Calculated properties

| Formula | Symmetry | Theory | Formation enthalpy [eV per atom] | experimental value |
|---|---|---|---|---|
| FrPdS2 | Cmcm | hybrid DFT (HSE06) | -0.58 | - |
| 4Hb-tantalum disulphide | P63/mmc | r2SCAN+rVV10 | -1.21 | TaS2 (phase not stated): formation enthalpy = -354 kJ/mol (298.15 K) |
| hexagonal Hf3Zr4 | P63/m | DFT (r2SCAN) | 0.01 | - |
| CsPbTeF | P-6m2 | DFT (r2SCAN) | -1.59 | - |
| triclinic Ag2B2SSe3 | P1 | DFT (r2SCAN) | -0.18 | - |
| orthorhombic BaPbAsCl | Pmm2 | BEEF-vdW | -1.13 | - |
| orthorhombic Ag2InSn3 | Fmm2 | PET-OMat-S (machine-learned potential) | -0.03 | - |
| triclinic ZnGa2Al3 | P-1 | DFT (r2SCAN) | 0.08 | - |